First-principles data

crystal; space group; method; Heyd–Scuseria–Ernzerhof (HSE06) bulk modulus B [GPa]; elastic shear modulus μ at the HSE06 level [GPa]; elastic modulus E at the HSE06 level [GPa]
iridarsenite (iridium diarsenide); P21/c, #14; HSE06 hybrid DFT; 178; 117; 288
NiCuCd2Zn2; C2/m; HSE06 hybrid DFT; 97; 42; 110
Be4Co3Al5O16; Pm; HSE06 hybrid DFT; 243; 168; 410